Compound	Symmetry	Case	Method	Remark	Result	measured
tetragonal CuAlTe2(110)/cubic AlSb(110)	-	-	r2SCAN+rVV10 with HSE06 band edges	this method missed its lab check	conduction offset (film less substrate) 0.28 eV	-
AuC3Y6	No. 11	-	r²SCAN	-	calculated band gap 0.00 eV	-
t-lanthanum orthovanadate	-	point defect H_i	r2SCAN with HSE06 band edges	-	emission width at 300 K (hole capture at charge 0) 0.75 eV	-
As2La6Se3Sn	No. 12	-	r2SCAN+rVV10	-	resistivity times mean free path along worst axis 30.9 ×10⁻¹⁶ Ω m²	-
Na3ClI2	Imm2	-	HSE	-	calculated band gap 4.58 eV	-
AlRu3Sc4(110) surface	No. 229	-	r²SCAN	-	surface energy 1.81 J/m2	-
C32H36N2O4S2	P-1	-	r2SCAN+rVV10	-	energy above hull 149 meV/atom; cohesive energy 4.87 eV/atom; density 1.38 g/cm³	-
calcium hafnium oxide	No. 148	-	SevenNet-l3i5 (machine-learned potential)	-	energy of formation -3.39 eV/atom	CaHfO3 (Pnma): formation enthalpy = -425.1 kcal/mol, or -3.687 eV/atom (298 K)
AuCu3-type In3Yb	-	-	BEEF-vdW	-	lattice constant a 4.717 Å	a = 4.616 Å (ordered Cu3Au type)
Pt6Rh2Ru	No. 12	-	r²SCAN	-	resistivity times mean free path along worst axis 9.46 ×10⁻¹⁶ Ω m²	-
BaNiO2	No. 63	-	r2SCAN+U+SOC	-	undoped Seebeck coefficient (900 K) 97 μV/K	-
amorphous Al3O3N	-	La on Al's site	HSE	this method failed its lab check in oxides; a learned potential made the glass; the carrier often lies away from the defect	standard deviation over sites of the transition level above valence band (+1/0) 0.40 eV	-
Co3NiSi4	No. 146	-	LDA	-	density of states within about 0.2 eV of the Fermi level 0.383 states/eV per atom	-
BaCuSTe2Y	No. 63	-	HSE06+SOC	-	undoped conductivity over relaxation time (600 K) 0.00011 ×10¹⁸ per Ω m s; undoped conductivity over relaxation time (900 K) 0.0064 ×10¹⁸ per Ω m s	-
CoSeO4·5H2O	No. 2	-	r2SCAN+U+rVV10 shifted to the HSE06 gap	-	refractive index at 589 nm (at 30° from c) 1.61; refractive index at 589 nm (at 51° from a) 1.62; refractive index at 589 nm (at 48° from b) 1.63	-
ordered Sn0.8Ge0.2Se	No. 166	-	r²SCAN	-	elastic constant C44 51.00 GPa; Poisson's ratio (Hill average) 0.240; longitudinal speed of sound in a polycrystal 4.105 km/s; transverse speed of sound in a polycrystal 2.401 km/s; elastic Debye temperature 266.9 K	-
CaMg9Ga3	C2/m	-	r²SCAN	-	nearest neighbours (Ga–Ga) 2.84 Å; nearest neighbours (Mg–Ga) 2.84 Å; nearest neighbours (Ca–Mg) 3.49 Å	-
CsRbFeBr4	P-1	-	r2SCAN+U+rVV10	-	nearest neighbours (Fe–Br) 2.43 Å; nearest neighbours (Rb–Br) 3.42 Å; nearest neighbours (Cs–Br) 3.59 Å	-
LaMgNi8B2	P6/mmm	-	r²SCAN	-	energy of formation -0.34 eV/atom	-
CrIrSe4	No. 14	-	r²SCAN	-	electrons per atom (filled shells, Cr 3d) 4.9; band centre from the Fermi level (filled shells, Cr 3d) -2.87 eV; electrons per atom (filled shells, Ir 5d) 7.7; band centre from the Fermi level (filled shells, Ir 5d) -3.66 eV; electrons per atom (filled shells, Se 4p) 4.3; band centre from the Fermi level (filled shells, Se 4p) -4.45 eV	-
AsBiGaSr2	No. 11	-	r2SCAN+rVV10	-	band centre from the Fermi level (filled shells, Bi 6p) -2.49 eV; electrons per atom (filled shells, As 4s) 1.7; band centre from the Fermi level (filled shells, As 4s) -10.58 eV; electrons per atom (filled shells, As 4p) 4.5; band centre from the Fermi level (filled shells, As 4p) -2.32 eV	-
KSr(CO3)F	P-6m2	-	r²SCAN	signs depend on the cell's orientation	Pockels coefficient (r22) -4.89 pm/V	-
BiO3Zn	No. 146	-	HSE06+SOC	-	undoped conductivity over relaxation time (a, 900 K) 0.0012 ×10¹⁸ per Ω m s; undoped conductivity over relaxation time (c, 900 K) 0.0019 ×10¹⁸ per Ω m s	-
K2BeSe2	Ibam	-	r2SCAN+rVV10	-	energy of formation -1.24 eV/atom	-
C15H10O2	No. 2	at 0.5 GPa	rVV10	doubtful: the cell isn't fully relaxed; without LO-TO splitting	top optical phonon 3151 cm-1	-
Ag(001) bonded to CaF2(111)	-	-	r2SCAN+rVV10 with HSE06 band edges	-	electron barrier 3.68 eV	-
CS14	No. 166	at 0.5 GPa	HSE06+BSE	-	binding energy of the lowest direct exciton 1.502 eV; energy of the lowest bright exciton 2.960 eV	-
InLaO6Te	No. 149	-	r²SCAN	-	elastic constant (C11) 240 GPa; elastic constant (C12) 128 GPa; elastic constant (C13) 91.4 GPa; elastic constant (C33) 153 GPa; elastic constant (C44) 57.8 GPa; elastic constant (C15) -17.9 GPa	-
imiterite (Ag2HgS2)	-	(001) slab	r2SCAN+rVV10	perhaps lowered by a distortion	surface energy 0.51 J/m2	-
HfO4Ra2	No. 14	-	HSE	-	energy of formation -2.97 eV/atom	-
F2NaO4SV	No. 11	-	r2SCAN+U	-	largest atomic moment 1.54 μB; magnetisation 0.00 T; lead of parallel spins over the best other order -2 meV per magnetic atom	-
GeSc2Se	No. 166	-	GGA-PBEsol	-	phonon-limited resistivity at 300 K 23.2 μΩ cm	-